Simulation summary

1. BeSe (P4/nmm, tetragonal): r2SCAN+D3(BJ) cell volume V 73.80 Å³, number of atoms in the cell 4
2. Cd5K10OTe9 (C2/m, monoclinic): r2SCAN+rVV10 conventional cell volume 3550 Å³, number of atoms in the cell 100, volume per atom 35.50 Å³
3. GaHf4GeB2 (P-6m2, hexagonal): PET-MAD-S 1.6 (machine-learned potential) unit cell volume 137.2 Å³, number of formula units Z 1, volume per atom 17.15 Å³
4. AgAlPbTe4 (I-4): DFT-PBEsol unit cell volume (Z = 2) 455.3 Å³